Calculated properties

Pd5Sn2 (space group Cccm)
functional: r²SCAN
calculated E_g (with SOC): 0.00 eV

Ta2VO3(AsO4)3 (space group Cc)
functional: HSE
calculated E_g (with SOC): 3.53 eV

Ni6In2AlSn3 (space group Pmm2)
functional: r²SCAN
calculated E_g (with SOC): 0.00 eV

Cs4MnSbCl12 (space group P4/mmm)
functional: HSE
calculated E_g (with SOC): 0.92 eV

Hf2AlC (space group R-3m)
functional: r²SCAN
calculated E_g (with SOC): 0.00 eV

SrPdAuGa2 (space group I-4m2)
functional: r²SCAN
calculated E_g (with SOC): 0.00 eV

Sr2Pd3AuZn4 (space group P-4m2)
functional: r²SCAN
calculated E_g (with SOC): 0.00 eV

NbNi4Ir (space group F-43m)
functional: r²SCAN
calculated E_g (with SOC): 0.00 eV

BiGeTe3 (space group C2/m)
functional: r²SCAN+rVV10
calculated E_g (with SOC): 0.00 eV

Ba0.35Sr0.65MoO4 (space group I41/a), randomly mixed alloy
functional: HSE
calculated E_g (with SOC): 5.35 eV
calculated band gap bowing parameter: 0.09 eV

ordered Ag2Te0.5S0.5 (space group Imma)
functional: r²SCAN
calculated E_g (with SOC): 0.00 eV

La3YSb3 (space group C2)
functional: r²SCAN+rVV10
calculated E_g (with SOC): 0.00 eV

ZrBi3 (space group Cmcm)
functional: r²SCAN+rVV10
calculated E_g (with SOC): 0.00 eV

LaYCu4Sn4 (space group P4mm)
functional: r²SCAN
calculated E_g (with SOC): 0.00 eV

Y5InTe4 (space group I4/m)
functional: r²SCAN+rVV10
calculated E_g (with SOC): 0.00 eV

Au5SiSb (space group P4/mmm)
functional: r²SCAN
calculated E_g (with SOC): 0.00 eV